Calculated properties

According to HSE06 hybrid DFT, C on Al's site next to Cl on O's site in α-Al2O3 (R-3c) (remark: a lower state of C_Al–Cl_O(+3) may be missing; C_Al–Cl_O can rearrange into a lower defect) has a net spin moment (charge +3) of 1 μB.